First-principles data

r2SCAN run on cesium silver bismuth bromide [Fm3̄m] finished: unit cell volume (40 atoms) = 1459 Å³
WC run on rock-salt scandium monosulfide [Fm3̄m] finished: unit cell volume (Z = 4) = 137.0 Å³, volume per atom = 17.13 Å³
PBEsol run on Li4CuAg3S4 [I-42m] finished: unit cell volume = 394.8 Å³, number of formula units Z = 2
MACE-MPA-0 (machine-learned potential) run on Ba₂Cu₂ZnO₂S₂ [I4/mmm] finished: unit cell volume = 322.4 Å³, number of atoms in the cell = 18
OFR2 run on TaNb₂Al₉ [Fmmm] finished: unit cell volume = 746.9 Å³, number of formula units Z = 4, volume per atom = 15.56 Å³
PBEsol run on Fe₂Ni₃Al₅ [C2/m] finished: unit cell volume = 231.6 Å³, number of atoms in the cell = 20, volume per atom = 11.58 Å³
r2SCAN run on HfFeAl₅ [P4/mmm] finished: unit cell volume (Z = 1) = 111.9 Å³
HSE06 run on LuTaSe₄ [P2/c] finished: unit cell volume = 293.8 Å³, number of atoms in the cell = 12